Calculated properties

| Crystal | Space group | Theory | Reflectance (450 nm) [%] | Reflectance (550 nm) [%] | Reflectance (633 nm) [%] | Reflectance (650 nm) [%] |
|---|---|---|---|---|---|---|
| AgCa2GeSi2 | Fmmm, No. 69 | r²SCAN | 48 | 44 | 41 | 41 |
| PdNi2Te3 | P21/m, No. 11 | r2SCAN+rVV10 | 42 | 53 | 60 | 61 |
| Bi4PdNi2 | C2/m, No. 12 | r²SCAN | 57 | 61 | 64 | 65 |
| AlNi3Y3 | Cmcm, No. 63 | r²SCAN | 53 | 55 | 55 | 56 |
| BaZrPt | P4/nmm | r²SCAN | 42 | 38 | 46 | 47 |
| InHgSr3 | Cmcm, No. 63 | r²SCAN | 56 | 58 | 66 | 66 |
| Al6PtY | P4/mmm, No. 123 | r²SCAN | 57 | 57 | 58 | 58 |
| BiSn2Ag | P4/mmm, No. 123 | r2SCAN+rVV10 | 78 | 80 | 79 | 79 |